Computed values

Li2GeO3 (space group Cmc21, No. 36)
functional: vdW-DF3-opt2
unit cell volume: 256.1 Å³
number of formula units Z: 4

LuInSe2 (space group R-3m, No. 166)
functional: r²SCAN+rVV10
unit cell volume (hexagonal axes, Z = 3): 322.8 Å³

Cs2KTlSb2 (space group Ibam, No. 72)
functional: r²SCAN+rVV10
unit cell volume (Z = 4): 1026 Å³
volume per atom: 42.76 Å³

ordered Sn0.4Ge0.3Si0.3 (space group Imm2, No. 44)
functional: GFN1-xTB (tight binding)
unit cell volume (20 atoms): 535.2 Å³

rutile CrO2 (space group P42/mnm, No. 136)
functional: r2SCAN
unit cell volume: 56.52 Å³
number of formula units Z: 2

ordered In0.25Al0.75Sb (space group R3m, No. 160)
functional: CHGNet 0.3.0 (machine-learned potential)
unit cell volume (hexagonal axes, 24 atoms): 754.0 Å³

MoCoB2 (space group Pnma, No. 62)
functional: r2SCAN
unit cell volume (Z = 4): 145.7 Å³
volume per atom: 9.105 Å³

RbBiHf2O6 (space group Pmm2, No. 25)
functional: HSEsol
unit cell volume: 139.8 Å³
number of formula units Z: 1